When BaLaAlSe<sub>4</sub> in P2<sub>1</sub>/m is calculated with r²SCAN+rVV10, the absolute value of eQV_zz/h at the lanthanum nucleus is 46.4 MHz, the maximum lanthanum nuclear quadrupole resonance (NQR) frequency is 9.09 MHz, the zz component of the Al electric-field-gradient tensor in its principal axis system is -0.50 ×10²¹ V/m², the (V<sub>xx</sub> − V<sub>yy</sub>)/V<sub>zz</sub> at the Al site is 0.54, the absolute value of eQV_zz/h at the aluminum nucleus is 1.76 MHz and the maximum aluminum nuclear quadrupole resonance (NQR) frequency is 0.502 MHz.
We ran r²SCAN+rVV10 on Fr<sub>2</sub>AgCl<sub>4</sub> in P4/mmm and found that its absolute value of eQV_zz/h at the chlorine nucleus is 29.7 MHz and its maximum chlorine nuclear quadrupole resonance (NQR) frequency is 14.9 MHz.
When CuScZrSe4 in Imma is calculated with r²SCAN, the absolute value of eQV_zz/h at the scandium nucleus is 5.13 MHz, the maximum scandium nuclear quadrupole resonance (NQR) frequency is 1.10 MHz, the zz component of the Zr electric-field-gradient tensor in its principal axis system is 2.35 ×10²¹ V/m², the (V<sub>xx</sub> − V<sub>yy</sub>)/V<sub>zz</sub> at the Zr site is 0.73, the absolute value of eQV_zz/h at the zirconium nucleus is 10.0 MHz and the maximum zirconium nuclear quadrupole resonance (NQR) frequency is 2.77 MHz.
When ZrS<sub>2</sub> in Fd-3m is calculated with r²SCAN, the absolute value of eQV_zz/h at the sulfur nucleus is 1.73 MHz and the maximum sulfur nuclear quadrupole resonance (NQR) frequency is 0.864 MHz.
When CaMg<sub>2</sub>BiP in P3m1 is calculated with r²SCAN+rVV10, the absolute value of eQV_zz/h at the bismuth nucleus is 230 MHz, the maximum bismuth nuclear quadrupole resonance (NQR) frequency is 38.4 MHz, the zz component of the P electric-field-gradient tensor in its principal axis system is -1.64 ×10²¹ V/m² and the (V<sub>xx</sub> − V<sub>yy</sub>)/V<sub>zz</sub> at the P site is 0.00.
We ran r²SCAN on Sr<sub>2</sub>PdAl<sub>2</sub> in C2/c and found that its absolute value of eQV_zz/h at the palladium nucleus is 120 MHz, its maximum palladium nuclear quadrupole resonance (NQR) frequency is 32.1 MHz, its zz component of the Al electric-field-gradient tensor in its principal axis system is -2.60 ×10²¹ V/m², its (V<sub>xx</sub> − V<sub>yy</sub>)/V<sub>zz</sub> at the Al site is 0.89, its absolute value of eQV_zz/h at the aluminum nucleus is 9.22 MHz and its maximum aluminum nuclear quadrupole resonance (NQR) frequency is 2.48 MHz.
When Y<sub>2</sub>W<sub>2</sub>Ge<sub>2</sub>C in C2/m is calculated with r²SCAN, the absolute value of eQV_zz/h at the germanium nucleus is 41.7 MHz, the maximum germanium nuclear quadrupole resonance (NQR) frequency is 6.81 MHz, the zz component of the C electric-field-gradient tensor in its principal axis system is -3.29 ×10²¹ V/m² and the (V<sub>xx</sub> − V<sub>yy</sub>)/V<sub>zz</sub> at the C site is 0.44.
We ran r²SCAN on Y<sub>2</sub>TiInN in P4/mmm and found that its absolute value of eQV_zz/h at the nitrogen nucleus is 1.17 MHz and its maximum nitrogen nuclear quadrupole resonance (NQR) frequency is 0.878 MHz.